Q: What does HSE give for Cu₄Bi₂S₅ (R-3m)?
A: The computed band gap E_g is 0.0 eV.

Task: estimate the r²SCAN result for AlSrGeH (P3m1).
Answer: largest linear electro-optic coefficient 7.37 pm/V, max. electro-optic FOM (n³r) 218 pm/V and max. EO figure of merit n³r/ε_r (ε_r parallel to the field) 12.5 pm/V

Task: estimate the r²SCAN result for Ru₂NbZr₃ (P4/mmm).
Answer: shortest Zr–Ru bond length 2.82 Å and shortest Zr–Nb bond length 2.99 Å

Task: estimate the r2SCAN+rVV10 result for the (110) surface of Sn2WO5 (P21/c) (ending in SnO over O, half a plane of Sn2O2 and SnWO).
Answer: direction-averaged surface stress (tensile positive) 0.4 N/m

Task: estimate the r²SCAN result for Mn₂Ca₂Si₂C (C2/m).
Answer: E_form -0.4 eV atom⁻¹

Task: estimate the r2SCAN+rVV10 result for Ti2Ta3 (R-3m).
Answer: intermediate-to-maximum principal plasma frequency ratio 0.94, solar absorptance of a flat surface 35 %, T_vis (daylight, 10 nm thick film) 41 %, −ε′/ε″ (633 nm) 0.51, reflectivity at 633 nm 54 % and difference in %R between polarizations (λ = 633 nm) 11 points

Task: estimate the r²SCAN result for Be₁₂Mo (I4/mmm).
Answer: V_zz at the Mo nucleus -9.68 ×10²¹ V/m², asymmetry parameter of the electric field gradient at Mo 0.00, Mo NQCC (absolute value) 5.15 MHz and position of the highest-frequency peak in the molybdenum NQR spectrum 1.54 MHz

Task: estimate the r²SCAN result for Cu₅Ir₃ (P4₁32).
Answer: total magnetic moment per atom 0.0 Bohr magnetons per atom

Task: estimate the r2SCAN+U result for KNiAl2(PO4)3·2H2O (C2/c).
Answer: V_zz at the K nucleus 1.89 ×10²¹ V/m², asymmetry parameter of the electric field gradient at K 0.34, K NQCC (absolute value) 2.76 MHz, position of the highest-frequency peak in the potassium NQR spectrum 1.41 MHz, V_zz at the Ni nucleus -0.80 ×10²¹ V/m² and asymmetry parameter of the electric field gradient at Ni 0.88

Task: estimate the r²SCAN result for Zn₂Au₅ (C2/c).
Answer: elastic constant C46 -6.9 GPa

Q: What does r2SCAN+rVV10 shifted to the HSE06 gap give for KRbAs₃ (Fmmm)?
A: The long-wavelength index of refraction is 2.86, the ε_∞ is 8.17, the static electronic birefringence is 1.160, the double refraction for 589 nm light is 1.760 and the direct-transition absorption onset at α = 1 × 10⁴ cm⁻¹ is 0.86 eV.

Q: What does r²SCAN give for the (01-12) surface of delafossite CuGaO2 (R-3m)?
A: The γ_surf is 0.9 J/m^2.